{"compound": "Zn2SnSiP4", "space_group": "#82", "method": "DFT (r2SCAN)", "refractive indices for light polarised (across c)": 3.154, "refractive indices for light polarised (along c)": 3.166}
{"compound": "Cs2PuCl6", "space_group": "P-3m1", "system": "+0.8% biaxial strain in the (11-20) plane", "method": "DFT (r2SCAN)", "remark": "doubtful", "lowest optical phonon at the zone centre (negative if imaginary) [cm⁻¹]": -136.1}
{"compound": "SnSeS", "space_group": "P63mc", "method": "r2SCAN+rVV10", "energy of formation [eV per atom]": -0.47}
{"compound": "beta-Ga2O3", "space_group": "#12", "system": "N–Ti defect pair (N_O–Ti_Ga)", "method": "PBE0", "binding energy (positive if they attract) (N_O(+1) + Ti_Ga(+1) → N_O–Ti_Ga(+2)) [eV]": -0.40, "binding energy (positive if they attract) (N_O(0) + Ti_Ga(+1) → N_O–Ti_Ga(+1)) [eV]": -0.17, "binding energy (positive if they attract) (N_O(-1) + Ti_Ga(+1) → N_O–Ti_Ga(0)) [eV]": 0.56}